According to r²SCAN, Li₃Cu₂P₂ (R3̄m, No. 166) has an enthalpy of formation of -0.54 eV/atom. According to r²SCAN, Ca₆La₆O₃(BO₃)₈ (P6̄2m, No. 189) has an enthalpy of formation of -3.28 eV/atom. According to r²SCAN, YCo₃ (R3̄m, No. 166) has an enthalpy of formation of -0.09 eV/atom. According to r²SCAN, CoRhGe2 (P21/m) has an enthalpy of formation of -0.31 eV/atom. At the r²SCAN+U level, MnFeTeO6 (P42nm) shows an enthalpy of formation of -1.57 eV/atom. According to r²SCAN+rVV10, stannite Ag₂CdGeSe₄ (I4̄2m, No. 121) has an enthalpy of formation of -0.34 eV/atom. At the r²SCAN+rVV10 level, Na₃Cu₃P₂ (Cmcm, No. 63) shows an enthalpy of formation of -0.34 eV/atom. According to r²SCAN, LaAg₂ (Imma, No. 74) has an enthalpy of formation of -0.30 eV/atom. According to r²SCAN+rVV10, KCuHfSe3 (Cmcm) has an enthalpy of formation of -1.29 eV/atom. At the r²SCAN+U level, Ba₄CaMn₂MoO₁₂ (R3m, No. 160) shows an enthalpy of formation of -2.72 eV/atom. According to PBE, Na3SbO3 (P-3) has an enthalpy of formation of -1.45 eV/atom. According to PET-OMAD-S (machine-learned potential), InGa₂AlAs₄ (Cm, No. 8) has an enthalpy of formation of -0.30 eV/atom.